rhombohedral Cu$_2$MgSe$_2$ (space group R$\bar{3}$m, rhombohedral) | r2SCAN | m* of holes parallel to the (001) plane: 1.0 m_e | effective hole mass along the crystallographic c axis: 0.52 m_e
AgZnInSe3 (space group C2221) | HSE06 | theoretical smallest valence-to-conduction band separation at the same k-point: 1.24 eV | theoretical band-gap energy (incl. SOC): 1.16 eV